Simulation summary

We ran r2SCAN on Cs2LiCuF6 (P-3m1, #164) and found that its electrons per atom (filled shells, Cs 5p) is 5.9, its band centre from the valence band top (filled shells, Cs 5p) is -4.70 eV, its electrons per atom (filled shells, Cu 3d) is 8.7, its band centre from the valence band top (filled shells, Cu 3d) is -3.08 eV, its electrons per atom (filled shells, F 2p) is 5.7 and its band centre from the valence band top (filled shells, F 2p) is -1.69 eV.
When AlIrBr6 (C2, #5) (at 600 K) is calculated with r²SCAN+rVV10, the cubic forces at classical thermal displacements percent of harmonic is 22, the four phonon percent of heat carrying phonons scattering is 13 and the tunnelling percent of conductivity is 4.
When LiTl2YBr6 (P21/c) is calculated with r²SCAN+rVV10, the field gradient Vzz (Y) is -0.57 ×10²¹ V/m² and the field gradient's asymmetry (Y) is 0.65.
When Zr6RhGe2 (P-62m) is calculated with r2SCAN, the permittivity at 633 nm (ε1) is -0.53 and the permittivity at 633 nm (ε2) is 19.
When manganese ditelluride (P-3m1, #164) is calculated with HSE06 (remark: doubtful: it includes the strain energy of another functional's geometry), the energy of formation is -0.34 eV per atom. Experimentally, MnTe2 (Pa-3) has a formation enthalpy of -30 kcal/mol, or -0.434 eV/atom (298 K).
We ran HSE06 on the (11-20) surface of ZnInPS (R3m) (ending in ZnInPS over ZnInPS, from the bulk band edges) and found that its surface electron affinity is 3.97 eV.
When TiPd3Al (Cmcm, #63) is calculated with r2SCAN, the nearest neighbours (Pd–Al) is 2.57 Å and the nearest neighbours (Ti–Pd) is 2.58 Å.
When Li2In2STe3 (C2, #5) is calculated with r2SCAN, the lowest optical phonon at the zone centre (negative if imaginary) is 53.37 cm⁻¹, the mean electronic relative permittivity is 6.139 and the long-wavelength refractive index (mean over directions) is 2.478.
When Tl3Cd2Cl7 (I4/mmm, #139) is calculated with SevenNet-0 (machine-learned potential), the volume is 30.6 Å³ per atom.
When C11H11N3O3 (P2_1, #4) is calculated with r²SCAN+rVV10, the energy of formation is -0.15 eV per atom.
We ran r2SCAN on Sn3SiO8 (P3, #143) (remark: doubtful) and found that its hole mass (harmonic mean over directions) is 4.504 m_e.
When C9H5N (P-1) (+1.5% biaxial strain in the (001) plane) is calculated with r²SCANh, the calculated band gap is 3.66 eV.
We ran r2SCAN on zinc hexafluorostannate (R-3, #148) and found that its rms displacement at 298 K (Zn, c) is 0.090 Å, its rms displacement at 298 K (Zn, perpendicular to c) is 0.097 Å, its rms displacement at 298 K (Sn, c) is 0.081 Å, its rms displacement at 298 K (Sn, perpendicular to c) is 0.088 Å, its rms displacement at 298 K (F, c) is 0.122 Å and its rms displacement at 298 K (F, perpendicular to c) is 0.120 Å.
When chromium diboride (P6_3/mmc, #194) is calculated with r2SCAN, the unscreened plasma energy of free electrons is 3.84 eV, the sunlight absorbed by an opaque piece is 48 %, the daylight through a 10 nm film is 27 % and the mean interband ε2 from 800 to 2500 nm is 34.
When BaLaZn2Ge2 (P-3m1, #164) is calculated with HSE06, the density of states within about 0.2 eV of the Fermi level is 0.438 states/eV per atom, the shear modulus (Hill average) is 42.75 GPa, the Young's modulus (Hill average) is 102.5 GPa, the elastic constant C11 is 132.4 GPa, the elastic constant C12 is 26.18 GPa and the elastic constant C13 is 27.19 GPa.
We ran r²SCAN+rVV10 on RbKMg2P2 (P4mm, #99) and found that its field gradient Vzz (Rb) is -0.66 ×10²¹ V/m², its field gradient's asymmetry (Rb) is 0.00, its quadrupole coupling size (Rb) is 2.13 MHz, its highest NQR line (Rb) is 1.06 MHz, its field gradient Vzz (K) is 0.53 ×10²¹ V/m² and its field gradient's asymmetry (K) is 0.00.